DFT results

vdW-DF-cx gives TaMoW₂ (P4/mmm, tetragonal) a unit cell volume (4 atoms) of 64.54 Å³.
r2SCAN meta-GGA gives PuRh₃ (Pm3̄m, cubic) a unit cell volume of 62.55 Å³ and a number of formula units Z of 1.
DFT (PBEsol) gives Sr₂CaNiSi (P6̄m2, hexagonal) a unit cell volume of 159.6 Å³ and a number of formula units Z of 1.
DFT (PBE) predicts that Pb₂SSe (P4̄m2, tetragonal) has a unit cell volume of 158.3 Å³, a number of formula units Z of 1 and a volume per atom of 39.59 Å³.
r2SCAN+rVV10 gives Au₂Sc₂SnS₄ (Pm, monoclinic) a unit cell volume of 193.8 Å³, a number of atoms in the cell of 9 and a volume per atom of 21.53 Å³.
PET-OMat-S (machine-learned potential) gives Ti₄GaSiC₂ (P6̄m2, hexagonal) a unit cell volume of 107.1 Å³, a number of atoms in the cell of 8 and a volume per atom of 13.39 Å³.
r2SCAN meta-GGA gives Mg₃HfRh₈ (P3m1, trigonal) a unit cell volume of 189.7 Å³ and a number of formula units Z of 1.
r2SCAN+rVV10 gives Tl₃Tb₂SbSe₆ (C2/m, monoclinic) a unit cell volume (24 atoms) of 685.4 Å³.
r2SCAN meta-GGA predicts that Tl2InTaS5 (I4/m) has a unit cell volume (36 atoms) of 943.6 Å³.
BLYP gives ZrHfTiO (Immm) a unit cell volume (Z = 4) of 268.2 Å³.
optB86b-vdW gives GeSe (Cmcm, orthorhombic) a unit cell volume (8 atoms) of 182.5 Å³ and a volume per atom of 22.81 Å³.
HSE06 hybrid DFT predicts that Au2CdSiSe3Te (Cm) has a unit cell volume (Z = 2) of 425.7 Å³ and a volume per atom of 26.61 Å³.
DFT (PBEsol) predicts that Ga₂Al₃P₂As₃ (Cm, monoclinic) has a unit cell volume of 435.4 Å³ and a number of formula units Z of 2.
r2SCAN meta-GGA gives In4GaN4Sb (R3m) a unit cell volume (hexagonal axes, 30 atoms) of 541.2 Å³.
r2SCAN meta-GGA predicts that Zr₂Si₂AsSe (P4/nmm, tetragonal) has a unit cell volume of 220.4 Å³ and a number of atoms in the cell of 12.
HSE06 hybrid DFT predicts that BaSr3Hf4O12 (Pm) has a unit cell volume (20 atoms) of 278.0 Å³.